At the r²SCAN level, Ti4ZnSiN2 [P-6m2] shows a real part of the dielectric function at 633 nm of -0.43 and an imaginary part of the dielectric function at 633 nm of 17.
At the r²SCAN level, SrCaZn2 [Pmc21] shows a real part of the dielectric function at 633 nm of -9.4 and an imaginary part of the dielectric function at 633 nm of 7.4.
At the r²SCAN level, LaNiPdAl5 [Imm2] shows a real part of the dielectric function at 633 nm of 3.9 and an imaginary part of the dielectric function at 633 nm of 24.
At the r²SCAN level, Zn2Ga [I4/mmm] shows a real part of the dielectric function at 633 nm of 9.8 and an imaginary part of the dielectric function at 633 nm of 32.
At the r²SCAN level, Zr4NiGa3 [Pmm2] shows a real part of the dielectric function at 633 nm of 0.30 and an imaginary part of the dielectric function at 633 nm of 14.
According to r²SCAN, Fe3CuAl4 [P4/mmm] has an imaginary part of the dielectric function at 633 nm of 18.
According to r²SCAN, Rh2AuSi [P4/mmm] has a real part of the dielectric function at 633 nm of -0.45 and an imaginary part of the dielectric function at 633 nm of 22.
At the r²SCAN level, LaScMgIn [F-43m] shows a real part of the dielectric function at 633 nm of -1.8 and an imaginary part of the dielectric function at 633 nm of 24.
According to r²SCAN, Zr5CuBi3 [P63/mcm] has a real part of the dielectric function at 633 nm of 4.2 and an imaginary part of the dielectric function at 633 nm of 19.
According to r²SCAN, Cu3Al [Pmmm] has a real part of the dielectric function at 633 nm of -14 and an imaginary part of the dielectric function at 633 nm of 6.0.
At the r²SCAN level, HfTaB2 [Amm2] shows a real part of the dielectric function at 633 nm of 7.1 and an imaginary part of the dielectric function at 633 nm of 18.
At the r²SCAN level, La3NiPt3 [Imm2] shows a real part of the dielectric function at 633 nm of 1.2 and an imaginary part of the dielectric function at 633 nm of 17.
According to r²SCAN, ScVCo [Imma] has a real part of the dielectric function at 633 nm of -4.0 and an imaginary part of the dielectric function at 633 nm of 28.
At the r²SCAN level, Nb3SiB [Cmcm] shows a real part of the dielectric function at 633 nm of 4.1 and an imaginary part of the dielectric function at 633 nm of 21.
According to r²SCAN, Zn5GaAl2 [Pbam] has a real part of the dielectric function at 633 nm of -24 and an imaginary part of the dielectric function at 633 nm of 21.
According to r²SCAN, HfZrRu [I4mm] has a real part of the dielectric function at 633 nm of 9.7 and an imaginary part of the dielectric function at 633 nm of 21.
According to r²SCAN, Sr2MgPd2Al [Ibam] has a real part of the dielectric function at 633 nm of -10 and an imaginary part of the dielectric function at 633 nm of 10.
According to r²SCAN+rVV10, ZrBi4 [I-42m] has a real part of the dielectric function at 633 nm of -2.8 and an imaginary part of the dielectric function at 633 nm of 27.
At the r²SCAN level, Ba2RhIrSn4 [Amm2] shows a real part of the dielectric function at 633 nm of 1.1 and an imaginary part of the dielectric function at 633 nm of 9.6.
According to r²SCAN, Nb5Mo4Pd [P4/mmm] has a real part of the dielectric function at 633 nm of -9.5 and an imaginary part of the dielectric function at 633 nm of 28.
According to r²SCAN, ScCuSn [P63mc] has a real part of the dielectric function at 633 nm of 3.9 and an imaginary part of the dielectric function at 633 nm of 34.
At the r²SCAN level, Sc6As3PS2 [C2/m] shows a real part of the dielectric function at 633 nm of 7.5 and an imaginary part of the dielectric function at 633 nm of 7.6.
According to r²SCAN, Rh2FeAl [P4/mmm] has a real part of the dielectric function at 633 nm of 6.3 and an imaginary part of the dielectric function at 633 nm of 30.
At the r²SCAN level, nisbite (NiSb2) shows a real part of the dielectric function at 633 nm of 3.6 and an imaginary part of the dielectric function at 633 nm of 38.
According to r²SCAN, Ca3AuGa2 [Cmmm] has a real part of the dielectric function at 633 nm of -9.7 and an imaginary part of the dielectric function at 633 nm of 10.
At the r²SCAN level, CaCu6Au6 [Immm] shows a real part of the dielectric function at 633 nm of -11 and an imaginary part of the dielectric function at 633 nm of 10.
According to r²SCAN, ThCr2Si2-type PrNi2As2 [I4/mmm] has a real part of the dielectric function at 633 nm of -2.6 and an imaginary part of the dielectric function at 633 nm of 13.
According to r²SCAN, WC-type MoN has a real part of the dielectric function at 633 nm of -6.2 and an imaginary part of the dielectric function at 633 nm of 5.2.
At the r²SCAN level, Zr4Pt2O [Fd-3m] shows a real part of the dielectric function at 633 nm of 5.0 and an imaginary part of the dielectric function at 633 nm of 19.
According to r²SCAN, PdAu4Zn [C2/m] has a real part of the dielectric function at 633 nm of -8.6 and an imaginary part of the dielectric function at 633 nm of 11.
At the r²SCAN level, GdYbCd2 [Fm-3m] shows a real part of the dielectric function at 633 nm of -0.34 and an imaginary part of the dielectric function at 633 nm of 15.
At the r²SCAN level, La3RuAl3Sn2 [P-62m] shows a real part of the dielectric function at 633 nm of 13 and an imaginary part of the dielectric function at 633 nm of 22.